Computed values

With HSE06, we obtain for a B_i center in amorphous O0.6667Hf0.3333 (remark: this method missed its lab check; a learned potential made the glass) a σ of the vertical level E − EV over sites, q = +2 → +3 of 0.71 eV and a σ of the vertical level E − EV over sites, q = +1 → +2 of 0.27 eV.